First-principles data

r²SCAN gives Ba2HgF6 (P21/c) a conventional cell volume (36 atoms) of 678.6 Å³ and a volume per atom of 18.85 Å³. rMS-RPBEl predicts that SiGe (P4_322, no. 95) has a conventional cell volume of 172.8 Å³ and a number of formula units Z of 4. r2SCANh gives tetragonal BaO2 (I4/mmm, no. 139) a conventional cell volume (Z = 2) of 98.94 Å³. r²SCAN gives La2Sc3P4As (Imm2, no. 44) a conventional cell volume of 458.7 Å³ and a number of atoms in the cell of 20. PET-OMat-S (machine-learned potential) gives TaWCo6 (Pmm2, no. 25) a conventional cell volume (8 atoms) of 94.98 Å³. r²SCAN predicts that LiAl2O4H (P-3m1, no. 164) has a conventional cell volume (Z = 1) of 62.40 Å³. r²SCAN gives GaAl2P2As (P3m1, no. 156) a conventional cell volume of 127.1 Å³ and a number of atoms in the cell of 6. r2SCAN+rVV10 gives InSi2P (Pmn2_1, no. 31) a conventional cell volume of 361.1 Å³ and a number of formula units Z of 4. r2SCAN+U gives V7O8 (Amm2, no. 38) a conventional cell volume of 311.1 Å³, a number of atoms in the cell of 30 and a volume per atom of 10.37 Å³. r2SCAN+rVV10 predicts that K2NiO3 (Immm, no. 71) has a conventional cell volume of 190.3 Å³, a number of atoms in the cell of 12 and a volume per atom of 15.86 Å³. r2SCAN+D4 predicts that Zr2Te (P4/nmm, no. 129) has a conventional cell volume (Z = 2) of 149.2 Å³. PET-OMat-S (machine-learned potential) gives In2GaAlSb2As2 (Pmm2, no. 25) a conventional cell volume of 238.2 Å³ and a number of atoms in the cell of 8. r²SCAN gives Cu(O2)F (Pmn21) a conventional cell volume (Z = 2) of 82.32 Å³ and a volume per atom of 10.29 Å³. r²SCAN predicts that VMo5 (Cmmm) has a conventional cell volume of 182.6 Å³ and a number of atoms in the cell of 12. PBE+U gives Cd2MnB2O6 (P-1, no. 2) a conventional cell volume (22 atoms) of 269.9 Å³. r²SCAN gives Mg2NiCu (Fm-3m, no. 225) a conventional cell volume of 230.1 Å³ and a number of atoms in the cell of 16.